Simulation summary

Co7Nb6 mu phase, uniaxially strained by +1% along [0001]; PBEsol (remark: doubtful); total magnetic moment per atom 0.03 Bohr magnetons per atom
CuO [P42/mmc]; r²SCAN; total magnetic moment per atom 0.00 Bohr magnetons per atom
hexagonal GeO2; B3LYP; total magnetic moment per atom 0.00 Bohr magnetons per atom
NpN [#194]; PBEsol; total magnetic moment per atom 1.52 Bohr magnetons per atom [expt.: NpN (NaCl type, Fm-3m): saturation moment per atom 0.7 μB (extrapolated to 0 K)]
SnAgTi [#216]; HSE06 (remark: not the ground state); total magnetic moment per atom 0.33 Bohr magnetons per atom
Ni4LaCsP4 [#129]; r²SCAN; total magnetic moment per atom 0.00 Bohr magnetons per atom
Am5LiSe8 [#82]; r²SCAN; total magnetic moment per atom 2.14 Bohr magnetons per atom
Heusler AlVMn2 [#225]; HSE06+D3; total magnetic moment per atom 1.17 Bohr magnetons per atom [expt.: saturation moment per atom 0.455 μB (L2_1)]